DFT results

r2SCAN run on AlNi3La2Ge4 (space group P-4m2) finished: plasma energy ħω_p = 4.13 eV, RMS Fermi velocity = 5.11 ×10⁵ m/s, ρ0 × λ = 16.1 ×10⁻¹⁶ Ω m², lowest plasma frequency ωp = 2.37 eV, largest intraband plasma frequency = 4.77 eV, ρλ product along the best axis = 12.4 ×10⁻¹⁶ Ω m²